First-principles data

Zr-Ni-Zn-Al compound Zr2Ni4ZnAl in P-3m1 / r2SCAN meta-GGA / interband ε2 averaged over 800–2500 nm 30
Cr-Fe compound CrFe2 in P-3m1 / r2SCAN meta-GGA / interband ε2 averaged over 800–2500 nm 41
La2ScPd4Sb3 (lanthanum scandium palladium antimonide) in P-4m2 / r2SCAN meta-GGA / interband ε2 averaged over 800–2500 nm 27
Sc3OsZn2 in Cmmm / r2SCAN meta-GGA / interband ε2 averaged over 800–2500 nm 23
Sc3PtSi3 in C2/m / r2SCAN meta-GGA / interband ε2 averaged over 800–2500 nm 32
V2CuAl in I4/mmm / r2SCAN meta-GGA / interband ε2 averaged over 800–2500 nm 22
hexagonal Mn5Si3 / r2SCAN meta-GGA / interband ε2 averaged over 800–2500 nm 29
Pd8SnSb2 in C2/m / r2SCAN meta-GGA / interband ε2 averaged over 800–2500 nm 35
Ta-V-Cr compound Ta3VCr8 in P3m1 / r2SCAN meta-GGA / interband ε2 averaged over 800–2500 nm 49
Fe-Co compound Fe3Co2 in R-3m / r2SCAN meta-GGA / interband ε2 averaged over 800–2500 nm 18
ZrFeBC in P4/nmm / r2SCAN meta-GGA / interband ε2 averaged over 800–2500 nm 41
Hf-Pd-Pt compound Hf2PdPt3 in P4mm / r2SCAN meta-GGA / interband ε2 averaged over 800–2500 nm 21
Sr-Au-Bi compound Sr3Au4Bi4 in Immm / r2SCAN+rVV10 / interband ε2 averaged over 800–2500 nm 22
Ta-Nb-Rh compound Ta3Nb3Rh2 in R32 / r2SCAN meta-GGA / interband ε2 averaged over 800–2500 nm 63
Zr10In3Bi3 in P-62m / r2SCAN meta-GGA / interband ε2 averaged over 800–2500 nm 29
Ti-Pd-Pt compound TiPdPt6 in P4/mmm / r2SCAN meta-GGA / interband ε2 averaged over 800–2500 nm 56